Task: estimate the r²SCAN result for monoclinic Sr2PtAg3 [Cm].
Answer: ε′(633 nm) -2.9 and imaginary part of the relative permittivity at 633 nm 17

Task: estimate the r²SCAN result for hexagonal Pd6GeAs2 [P-62m].
Answer: ε′(633 nm) -0.52 and imaginary part of the relative permittivity at 633 nm 28

Task: estimate the r²SCAN result for tetragonal SrAu5Al [I-4m2].
Answer: ε′(633 nm) -7.6 and imaginary part of the relative permittivity at 633 nm 20

Task: estimate the r²SCAN result for tetragonal NbVNi2 [P4/mmm].
Answer: ε′(633 nm) -7.6 and imaginary part of the relative permittivity at 633 nm 20

Task: estimate the r²SCAN result for cubic Th6Mg23 [Fm-3m].
Answer: ε′(633 nm) -23 and imaginary part of the relative permittivity at 633 nm 22

Task: estimate the r²SCAN result for orthorhombic La3PtCu3 [Imm2].
Answer: ε′(633 nm) -5.4 and imaginary part of the relative permittivity at 633 nm 12

Q: What does r²SCAN give for CaPd6In [P-6m2]?
A: The ε′(633 nm) is -7.5 and the imaginary part of the relative permittivity at 633 nm is 20.

Q: What does r²SCAN give for rhombohedral Ba2PdPt3 [R-3m]?
A: The ε′(633 nm) is 5.1 and the imaginary part of the relative permittivity at 633 nm is 26.